HSE06 + SOC gives negative charge carriers (e⁻) in Bi4SnS7 (space group P-3m1, #164) a Seebeck coefficient at 300 K (doping 1e+18 per cm³) of -352 μV/K, a Seebeck coefficient at 300 K (doping 1e+19 per cm³) of -162 μV/K and a Seebeck coefficient at 300 K (doping 1e+20 per cm³) of -46 μV/K. r2SCAN+rVV10 gives Sr2GaSnN (space group P21/m, #11) a field gradient Vzz (N) of -2.08 ×10²¹ V/m², a field gradient's asymmetry (N) of 0.66, a quadrupole coupling size (N) of 1.03 MHz and a highest NQR line (N) of 0.939 MHz. HSE06 predicts that Sr3LaBi3 (space group P213, #198) has a calculated band gap of 1.1 eV. HSE06 predicts that EuZnGeS4 (space group Fddd, #70) has a calculated least direct gap of 0.80 eV. As measured, EuZnGeS4 (orthorhombic, Fdd2) has a band gap of 2.26 eV (single crystal). r2SCAN gives Ir2InPb (space group P4/mmm) a density of 16.35 g/cm³, a mean distance to the nearest neighbour of 2.844 Å, a lattice constant a of 3.120 Å, a lattice constant c of 7.372 Å and a mean distance from the Pb site to its 8 nearest neighbours of 2.938 Å. r2SCAN+rVV10 gives Fm-3m Ac(100) on R-3m NaLuS2(10-14) a shortest distance across of 3.02 Å and an interface dipole of -0.181 eV. r2SCAN gives the (110) surface of NdOs4P12 (space group Im-3) (ending in P over 2 P) a work function of 4.7 eV. r2SCAN predicts that GdZnSn2 (space group P4/nmm, #129) (remark: without LO-TO splitting) has a highest zone-center phonon frequency of 169 cm-1. r2SCAN+U predicts that Li3Mn2Cl7 (space group Cmc21, #36) has a mean electron effective mass of 3.80 m_e. r2SCAN+U predicts that YCuO3 (space group P63/mmc, #194) has a volume of 12 Å³/atom. r2SCAN with HSE06 band edges predicts that Sb on Se's site in Cu3PSe4 (space group I-42m) (in the growth that favours it most) (remark: further charges may be stable) has a formation energy with Fermi level in mid gap of 1.36 eV. r2SCAN predicts that Au2RuO3 (space group P6/mmm) has a net magnetic moment of 0.0 μB/atom. r2SCAN predicts that NbRu4Al3 (space group Cmmm, #65) has a lattice constant a of 6.030 Å, a lattice constant b of 12.06 Å, a lattice constant c of 3.060 Å, a density of 8.627 g/cm³, a mean distance to the nearest neighbour of 2.614 Å and a shortest distance from Nb to its first shell of neighbours of 2.659 Å. HSE06 gives Cd2Ga2Sn3 (space group P1) a density of states within about 0.4 eV of the Fermi level of 0.379 states/eV per atom. r2SCAN predicts that LiTlSeO4 (space group P63, #173) has a formation energy of -1.2 eV/atom. r2SCAN predicts that Mg2Ga (space group Cmcm) has a mean Bader charge (Mg) of 1.36 e and a mean Bader charge (Ga) of -2.71 e.